Formula, Symmetry, Method, Result
Ge2LaMgNi2, P-3m1, LAK, volume of the unit cell (6 atoms) 109.8 Å³
Cu2O3Si, P1, r2SCAN, volume of the unit cell (Z = 12) 941.0 Å³; volume per atom 13.07 Å³
ErHg3Mg2, P-3m1, LDA, unit cell volume (Z = 1) 122.9 Å³
MnCo2Zn7O10, P3m1, PBE+U, unit-cell volume (Z = 1) 251.4 Å³
FeH2Ti2, I4/mmm, HSE06, cell volume (Z = 2) 92.43 Å³
Be5N2O2, P63/mmc, r2SCAN, unit cell volume 123.8 Å³; number of formula units Z 2; volume per atom 6.880 Å³
CaFe3Ge6La2Ru3, I-4m2, r2SCAN, cell volume (30 atoms) 544.5 Å³
B4NPSb2, R3m, PBEsol, unit-cell volume (hexagonal axes) 324.1 Å³; number of formula units Z 3; volume per atom 13.50 Å³
BaAl2Ge, P21/m, r2SCAN, unit cell volume 399.2 Å³; number of atoms in the cell 16
α-PbO2-type germanium dioxide, -, PBEsol, conventional cell volume 110.8 Å³; number of atoms in the cell 12
Ag2InSb2Sn, Cm, PBEsol, cell volume (12 atoms) 275.9 Å³
Sr2N2H, C2/c, PET-OMat-S (machine-learned potential), unit cell volume 365.8 Å³; number of atoms in the cell 20
IrLiMgSn, F-43m, LDA, unit cell volume (16 atoms) 248.7 Å³; volume per atom 15.55 Å³
InS2Ta, P-6m2, PBEsol, cell volume (4 atoms) 80.91 Å³; volume per atom 20.23 Å³
Sc4Te4Se, C2/m, r2SCAN+rVV10, volume of the unit cell (Z = 2) 468.2 Å³
theta-alumina, -, PW91, volume of the unit cell 193.1 Å³; number of formula units Z 4
AgHfSc2, P4/mmm, PET-OMat-S (machine-learned potential), unit cell volume 86.90 Å³; number of formula units Z 1; volume per atom 21.73 Å³
AgAuCu2, I-4m2, WC, unit cell volume 114.5 Å³; number of atoms in the cell 8
ordered BaSn0.25Ge0.75O3, P1, HSE06, cell volume 349.8 Å³; number of atoms in the cell 20
Mg3SSe2, Cc, HSEsol, unit cell volume (24 atoms) 591.1 Å³
ordered Na0.25Li1.75O, P-43m, MACE-MPA-0 (machine-learned potential), unit cell volume (12 atoms) 110.1 Å³
ScSe2Tl, R-3m, r2SCAN, "unit cell volume (hexagonal axes, Z = 3) 314.5 Å³"
Ni2Sb2Se5, C2/m, r2SCAN+rVV10, unit cell volume (36 atoms) 799.2 Å³; volume per atom 22.20 Å³
VMoNi6, Pmm2, r2SCAN, unit cell volume (8 atoms) 89.76 Å³
PSc3Te2, C2/c, r2SCAN, unit cell volume 556.1 Å³; number of formula units Z 4
HSY, P63/mmc, PET-OMat-S (machine-learned potential), unit-cell volume (6 atoms) 91.12 Å³
Al3LaSi, I4mm, r2SCAN+SOC, unit-cell volume 201.7 Å³; number of atoms in the cell 10
O12Rb2Si4U, P-1, r2SCAN+rVV10, unit cell volume 577.6 Å³; number of formula units Z 2
GaNbSi2N4, P-6m2, r2SCAN, conventional cell volume (Z = 1) 92.32 Å³
MnSe2Zn, P-3m1, PET-OMat-S (machine-learned potential), unit cell volume (4 atoms) 79.42 Å³; volume per atom 19.86 Å³
AgAl5, Pmmm, EAM (force field), unit cell volume (Z = 1) 99.95 Å³
ordered Zn0.5Cd0.5CuF4, I422, PBE, cell volume V (24 atoms) 288.5 Å³